First-principles data

## ScTaCo2 (space group P4/mmm)
r²SCAN results
bulk modulus: 149 GPa

## MnAl6 (space group Cmcm)
r²SCAN results
highest mode slope: 6.0 cm-1/GPa
highest mode Gruneisen parameter: 1.21
bulk modulus: 91 GPa

## CsBa2SnS4Cl (space group P2_1/c)
r²SCAN+rVV10 results
energy of formation: -1.87 eV/atom

## Ra2AmReO6 (space group Fm-3m)
r²SCAN results
electrons per atom (filled shells, O 2p): 5.0
band centre from the Fermi level (filled shells, O 2p): -4.45 eV

## Na6CoSe4 (space group P63mc)
r²SCAN results
hole mass (in the ab plane): 31 m_e
hole mass (along c): 7.2 m_e

## Pb2MnCl6 (space group P42/mnm)
r²SCAN+U+rVV10 results
electron density of states mass: 2.9 m_e
effective density of conduction states at 300 K: 1.3e+20 per cm³
distance to the next conduction band of its spin: 0.02 eV
hole mass: 2.9 m_e
hole density of states mass: 3.4 m_e
effective density of valence states at 300 K: 1.6e+20 per cm³

## Sr4AlNbO8 (space group P21/c), Nb vacancy
r²SCAN with HSE06 band edges results
remark: further charges may be stable
transition level above valence band (+3/+2): 0.44 eV
transition level below conduction band (+3/+2): 4.16 eV
transition level above valence band (+2/+1): 0.83 eV
transition level below conduction band (+2/+1): 3.77 eV
transition level above valence band (+1/0): 1.01 eV
transition level below conduction band (+1/0): 3.59 eV

## Ba2SrSb2 (space group P2_1/c), (100) surface, top layer Ba, then Sb, from the bulk band edges
HSE results
surface ionization energy: 3.69 eV

## Ho3Cu3Sb4 (space group I-43d), at 600 K
r²SCAN results
frequency below which heat is carried in 100 nm grains (50%): 41 cm-1
frequency below which heat is carried in 100 nm grains (90%): 115 cm-1

## LaNi3Cu2 (space group Cmmm)
r²SCAN results
quadrupole coupling size (Cu): 30.5 MHz
highest NQR line (Cu): 17.0 MHz

## MoPt3P5 (space group Pca2_1)
r²SCAN+rVV10 results
density: 9.94 g/cm³
energy above competing phases: 128 meV/atom
states at Fermi level: 0.18 per eV per atom

## SrZrPd2 (space group P4/mmm)
r²SCAN results
mean Bader charge (Sr): 1.27 e
mean Bader charge (Zr): 1.66 e
mean Bader charge (Pd): -1.46 e

## Pd (space group Fm-3m)
GGA-PBEsol results
mean linear thermal expansion coefficient at 300 K: 10.29 10⁻⁶/K
mean Grüneisen parameter at 300 K: 2.210
experiment: linear thermal expansion coefficient 11.76 10⁻⁶/K (fcc, 293 K), Grüneisen parameter 2.23 (fcc, 298 K, from expansion, compressibility and heat capacity)

## HfSnS2Te2 (space group P3m1)
r²SCAN+rVV10 results
density of states within about 0.2 eV of the Fermi level: 0.198 states/eV per atom

## HgInGa4Se8 (space group P-42m)
r²SCAN results
volume: 26.7 Å³/atom

## La2AgAu (space group R3m)
GGA-PBEsol results
resistivity times mean free path, ρλ (along c): 16.31 10⁻¹⁶ Ω m²

## Ba0.5Pb0.5Ti0.5Ge0.5O3/BaSn0.5Ge0.5O3 heterojunction, (001) orientation, at the in-plane lattice constant of BaSn0.5Ge0.5O3
a dielectric-dependent hybrid+SOC results
remark: this method failed a lab check: barrier for electrons
electron barrier from the first layer into the second: -2.191 eV

## Cu6MgOF11 (space group P1)
r²SCAN+U results
energy above hull: 97 meV/atom
density: 4.63 g/cm³

## Rb2TbYO4 (space group P-3m1), Ba on Rb's site, in the growth that favours it most
r²SCAN with HSE06 band edges results
remark: further charges may be stable
formation energy with Fermi level in mid gap: -0.21 eV

## film of a-Ga0.8Al0.2O1.5 on GaAs
r²SCAN results
remark: a learned potential made the glass; this method failed its lab check
insulator density: 4.537 g/cm³
insulator's optical permittivity: 3.220

## NaBC (space group P6_3/mmc), +3% biaxial strain in the (0001) plane, other dimensions held
DFT-LDA results
lowest optical phonon at the zone centre (negative if imaginary): 158.2 cm⁻¹
mean electronic relative permittivity: 9.036
long-wavelength refractive index (mean over directions): 3.006

## rhombohedral NdAlO3(10-11) on an orthorhombic RuP2(010) substrate
r²SCAN+rVV10 results
work of separation: 0.73 J/m²
shortest distance across: 2.44 Å
interface dipole: -1.41 eV

## Ba4Mg3In2 (space group C2/m)
r²SCAN results
resistivity times mean free path along worst axis: 73.2 ×10⁻¹⁶ Ω m²
spin polarisation of current: 0.0 %

## Ba3Pd4Sn4 (space group Immm)
r²SCAN results
nearest neighbours (Pd–Sn): 2.69 Å
nearest neighbours (Ba–Pd): 3.51 Å
nearest neighbours (Ba–Sn): 3.58 Å

## RbCr3Te5 (space group C2/m)
r²SCAN+rVV10 results
net moment: 0.33 μB/atom

## SiO2 (space group P21), at 16 GPa
GGA-PBEsol results
lowest optical phonon at the zone centre (negative if imaginary): 50.79 cm⁻¹
mean electronic relative permittivity: 2.721
long-wavelength refractive index (mean over directions): 1.649
experiment: SiO2 (amorphous) at ambient pressure: electronic permittivity 2.15 (high-frequency dielectric constant); SiO2 (amorphous, fused silica) at ambient pressure: refractive index 1.45 (visible)

## AlIn (space group Fdd2)
HSE results
remark: doubtful: it includes the strain energy of another functional's geometry
energy relative to the Pmma order: -16.35 meV/atom

## CaGe(PO4)2 (space group C2/c)
r²SCAN results
mean phonon frequency (Ca): 183 cm-1
mean phonon frequency (Ge): 286 cm-1
mean phonon frequency (P): 655 cm-1
mean phonon frequency (O): 537 cm-1

## matsubaraite (Sr4Ti5Si4O22) (space group C2/m)
r²SCAN results
elastic constant (C11): 171 GPa
elastic constant (C12): 93.5 GPa
elastic constant (C13): 118 GPa
elastic constant (C22): 301 GPa
elastic constant (C23): 67.9 GPa
elastic constant (C33): 256 GPa

## Au6Zn5Ga (space group Cmmm)
r²SCAN results
permittivity at 633 nm (ε1): -16
permittivity at 633 nm (ε2): 17

## KV2(P2O7)2 (space group P-1)
r²SCAN+U results
states at the Fermi level: 0.13 per eV per atom

## LaYMg2Cd4 (space group P4/mmm)
GGA-PBEsol results
volume: 23.5 Å³/atom